HSE06 with spin-orbit coupling predicts that LaSbTe3 (space group R3m) has a fraction of the CBM spin texture along a single axis (HSE06) of 50 %, a HSE06 spin splitting at the conduction band minimum of 285 meV, a HSE06 band-gap energy (SOC included) of 0.49 eV, a fraction of the valence-band-edge spin texture along a single axis (HSE06) of 50 %, a VBM spin splitting (HSE06) of 140 meV and a HSE06 linear spin-splitting constant α_VBM of 1.84 eV Å.